First-principles data

Formula  Symmetry  Case  Theory  Result
hexagonal diamond silicon  -  -  GFN1-xTB (tight binding)  minimum optical phonon frequency ω_min at the Γ point (imaginary modes negative) 90.06 cm⁻¹
Ni2CuSn  I4/mmm  -  GGA-PBEsol  minimum optical phonon frequency ω_min at the Γ point (imaginary modes negative) 149.4 cm⁻¹
MgCd4Se5  I-4  -  r²SCAN  minimum optical phonon frequency ω_min at the Γ point (imaginary modes negative) 48.92 cm⁻¹; average κ_L at 300 K 4.933 W m⁻¹ K⁻¹; κ_ph(300 K) perpendicular to the c axis 5.061 W m⁻¹ K⁻¹; average κ_L at 300 K (isotopically pure) 5.005 W m⁻¹ K⁻¹
Lu2CN2O2  P63/mmc  -  GGA-PBEsol  minimum optical phonon frequency ω_min at the Γ point (imaginary modes negative) 16.40 cm⁻¹; average high-frequency dielectric constant 4.249; polarization-averaged long-wavelength refractive index 2.061; n_e − n_o 0.335
1T-palladium diselenide  P-3m1  uniaxially strained by +1% along [0001]  MACE-MPA-0 (machine-learned potential)  minimum optical phonon frequency ω_min at the Γ point (imaginary modes negative) 102.5 cm⁻¹
Hf4Al  I4/m  -  SevenNet-0 (machine-learned potential)  minimum optical phonon frequency ω_min at the Γ point (imaginary modes negative) 66.10 cm⁻¹
Ca2ZnO3  Cc  -  r²SCAN  minimum optical phonon frequency ω_min at the Γ point (imaginary modes negative) 73.22 cm⁻¹; average high-frequency dielectric constant 3.398; polarization-averaged long-wavelength refractive index 1.843
SrHgSi  P63/mmc  -  r²SCAN  minimum optical phonon frequency ω_min at the Γ point (imaginary modes negative) 51.05 cm⁻¹
magnesium sulfide (MgS)  R3m  -  r²SCAN  minimum optical phonon frequency ω_min at the Γ point (imaginary modes negative) 37.92 cm⁻¹; average κ_L at 300 K 29.05 W m⁻¹ K⁻¹; κ_ph(300 K) perpendicular to the c axis 30.80 W m⁻¹ K⁻¹; lattice thermal conductivity κ_L along c at 300 K 25.55 W m⁻¹ K⁻¹; average κ_L at 300 K (isotopically pure) 30.73 W m⁻¹ K⁻¹
ordered In0.375Ga0.625P0.25As0.75  R3m  biaxially strained by -0.8% in the (0001) plane  r²SCAN  minimum optical phonon frequency ω_min at the Γ point (imaginary modes negative) 27.11 cm⁻¹
InGa2Se2  Cm  using the InGa2Te2 cell parameters  GGA-PBEsol  minimum optical phonon frequency ω_min at the Γ point (imaginary modes negative) 39.81 cm⁻¹
scandium monogermanide (ScGe)  Cmcm  -  MACE-MPA-0 (machine-learned potential)  minimum optical phonon frequency ω_min at the Γ point (imaginary modes negative) 110.8 cm⁻¹